We ran GGA-PBEsol on SrY2H8 in P4/mmm and found that its c44 is 23.72 GPa, its VRH Poisson's ratio is 0.235, its polycrystalline longitudinal sound velocity is 5.189 km/s, its polycrystalline shear wave velocity is 3.052 km/s and its Θ_D (elastic) is 414.7 K.
We ran PET-MAD-S 1.6+D3(BJ) (machine-learned potential) on SiSe2 in I-42d and found that its c44 is 34.76 GPa, its VRH Poisson's ratio is 0.228, its polycrystalline longitudinal sound velocity is 3.663 km/s, its polycrystalline shear wave velocity is 2.175 km/s and its Θ_D (elastic) is 244.4 K.
We ran MACE-MPA-0 (machine-learned potential) on Cd2SnMg2Se5 in I4mm and found that its c44 is 20.51 GPa, its VRH Poisson's ratio is 0.297, its polycrystalline longitudinal sound velocity is 4.026 km/s, its polycrystalline shear wave velocity is 2.163 km/s and its Θ_D (elastic) is 250.9 K.
When SrCaAsCl in R3m is calculated with PET-OMat-S (machine-learned potential), the c44 is 10.94 GPa, the VRH Poisson's ratio is 0.299, the polycrystalline longitudinal sound velocity is 3.744 km/s, the polycrystalline shear wave velocity is 2.004 km/s and the Θ_D (elastic) is 215.2 K.
When KGaPH in P3m1 is calculated with MACE-MPA-0 (machine-learned potential), the c44 is 18.72 GPa and the VRH Poisson's ratio is 0.281.
When SrTiF6 in R-3m is calculated with PET-MAD-S 1.6+D3(BJ) (machine-learned potential), the c44 is 21.64 GPa, the VRH Poisson's ratio is 0.335, the polycrystalline longitudinal sound velocity is 5.020 km/s, the polycrystalline shear wave velocity is 2.502 km/s and the Θ_D (elastic) is 357.9 K.
When La2Rh3Ge in R-3m is calculated with MACE-MPA-0 (machine-learned potential), the c44 is 20.98 GPa and the VRH Poisson's ratio is 0.366.
When Al2CTe in P-4m2 is calculated with MACE-MPA-0 (machine-learned potential) (remark: doubtful: it relaxed to a cell whose proportions differ from the given one's by over 8%), the c44 is 26.55 GPa, the VRH Poisson's ratio is 0.383, the polycrystalline longitudinal sound velocity is 5.191 km/s, the polycrystalline shear wave velocity is 2.258 km/s and the Θ_D (elastic) is 285.8 K.
When BaCuPTe4 in I-4 is calculated with GGA-PBEsol, the c44 is 6.53 GPa, the VRH Poisson's ratio is 0.359, the polycrystalline longitudinal sound velocity is 2.635 km/s, the polycrystalline shear wave velocity is 1.235 km/s and the Θ_D (elastic) is 126.7 K.
We ran MACE-MPA-0 (machine-learned potential) on ordered AlAs0.875Sb0.125 in I-42m and found that its c44 is 46.41 GPa, its VRH Poisson's ratio is 0.314, its empirical-model Hv is 5.011 GPa, its polycrystalline longitudinal sound velocity is 5.726 km/s, its polycrystalline shear wave velocity is 2.985 km/s and its Θ_D (elastic) is 344.6 K.
When SnIrF6 in R-3 is calculated with SevenNet-l3i5 (machine-learned potential), the c44 is 13.55 GPa, the VRH Poisson's ratio is 0.232, the polycrystalline longitudinal sound velocity is 2.185 km/s, the polycrystalline shear wave velocity is 1.290 km/s and the Θ_D (elastic) is 165.2 K.
We ran MACE-MPA-0 (machine-learned potential) on Sc6O6SeS2 in P-31m and found that its c44 is 83.74 GPa, its VRH Poisson's ratio is 0.256, its polycrystalline longitudinal sound velocity is 7.558 km/s, its polycrystalline shear wave velocity is 4.330 km/s and its Θ_D (elastic) is 593.0 K.
When Ag2RhCu in P4mm is calculated with PET-OMat-S (machine-learned potential), the c44 is 57.50 GPa, the VRH Poisson's ratio is 0.353, the polycrystalline longitudinal sound velocity is 4.175 km/s, the polycrystalline shear wave velocity is 1.989 km/s and the Θ_D (elastic) is 268.1 K.
We ran PET-OMat-S (machine-learned potential) on AgInSn2 in P4/mmm and found that its c44 is 21.39 GPa, its VRH Poisson's ratio is 0.296, its polycrystalline longitudinal sound velocity is 3.002 km/s, its polycrystalline shear wave velocity is 1.617 km/s and its Θ_D (elastic) is 184.0 K.
When AuHg2InTe4 in I-42m is calculated with GGA-PBEsol, the c44 is 21.98 GPa, the VRH Poisson's ratio is 0.351, the polycrystalline longitudinal sound velocity is 2.956 km/s, the polycrystalline shear wave velocity is 1.415 km/s and the Θ_D (elastic) is 146.8 K.
We ran BLYP on cubic perovskite AgTaO3 (in the KTaO3 lattice) and found that its c44 is 66.32 GPa, its VRH Poisson's ratio is 0.287, its polycrystalline longitudinal sound velocity is 5.924 km/s, its polycrystalline shear wave velocity is 3.239 km/s and its Θ_D (elastic) is 453.2 K.
When HgZn3Se3Te in P3m1 is calculated with Stillinger-Weber (force field), the c44 is 20.63 GPa, the VRH Poisson's ratio is 0.336, the polycrystalline longitudinal sound velocity is 3.982 km/s, the polycrystalline shear wave velocity is 1.980 km/s and the Θ_D (elastic) is 225.8 K.
We ran r²SCAN on ordered Mg0.25Zn0.75Po in P-43m and found that its c44 is 22.16 GPa, its VRH Poisson's ratio is 0.313, its polycrystalline longitudinal sound velocity is 3.038 km/s, its polycrystalline shear wave velocity is 1.584 km/s and its Θ_D (elastic) is 164.5 K.
When ordered Mg0.6Hg0.4Se in I-4m2 is calculated with PET-OMAD-S (machine-learned potential), the c44 is 19.32 GPa, the VRH Poisson's ratio is 0.375, the polycrystalline longitudinal sound velocity is 3.494 km/s, the polycrystalline shear wave velocity is 1.564 km/s and the Θ_D (elastic) is 174.7 K.
When RuCo2Ni2Si10 in R3m is calculated with MACE-MPA-0 (machine-learned potential), the c44 is 47.86 GPa, the VRH Poisson's ratio is 0.381, the polycrystalline longitudinal sound velocity is 6.763 km/s, the polycrystalline shear wave velocity is 2.965 km/s and the Θ_D (elastic) is 417.8 K.
We ran MACE-MPA-0 (machine-learned potential) on MgHgSn2As4 in I-4 and found that its c44 is 16.59 GPa, its VRH Poisson's ratio is 0.372, its polycrystalline longitudinal sound velocity is 3.425 km/s, its polycrystalline shear wave velocity is 1.546 km/s and its Θ_D (elastic) is 168.8 K.
When CdMg3S2Te2 in R3m is calculated with SevenNet-0 (machine-learned potential), the c44 is 12.15 GPa, the VRH Poisson's ratio is 0.339, the polycrystalline longitudinal sound velocity is 4.042 km/s, the polycrystalline shear wave velocity is 1.994 km/s and the Θ_D (elastic) is 217.4 K.
We ran PET-OMAD-S (machine-learned potential) on Zr6SiP2 in P-62m and found that its c44 is 77.29 GPa, its VRH Poisson's ratio is 0.282, its polycrystalline longitudinal sound velocity is 5.811 km/s, its polycrystalline shear wave velocity is 3.204 km/s and its Θ_D (elastic) is 402.2 K.